Simulation summary

[PBEsol+SOC] Ag4 Pd1 Rh1 (Pmmm) (remark: another spin order may be lower): net moment per formula unit = 0.51 μB
[r2SCAN+rVV10] Ge1 Li5 P3 (C2/m): M_tot = 0.00 μB per formula unit
[optB88-vdW] O6 Ti3 Y1 (R3) (remark: doubtful: the run may have ended in a false, metastable or unconverged electronic or spin state; another spin order may be lower): magnetic moment = 2.27 μB per formula unit
[r2SCAN+U] Mn2 Ni1 O6 Ti1 (R3): total magnetic moment per formula unit = 4.0 μB
[DFT-r2SCAN] Be2SiS2Br4 (Ibam): magnetic moment = 0.00 μB per formula unit
[B3LYP] Ca7 O32 Pb1 Zn24 (P1): net magnetic moment = 0.00 μB/formula unit
[optB86b-vdW] CaSnO3 (R-3): total magnetic moment = 0.00 μB/formula unit
[DFT-r2SCAN] Au1 Pb4 Rb3 (Pmmn): magnetic moment = 0.00 μB/formula unit
[r2SCAN+rVV10] SrAg8Ga4 (I4/mmm): magnetic moment per formula unit = 0.00 μB
[DFT-r2SCAN] Ni4 Sc3 Si4 (Immm): magnetic moment = 0.00 μB per formula unit
[DFT-r2SCAN] Cr3 Cu2 Hf1 S8 (Pmna): net moment per formula unit = 8.1 μB
[DFT-r2SCAN] Al1 Re3 Ti4 (Pmmm): total magnetic moment = 0.00 μB/formula unit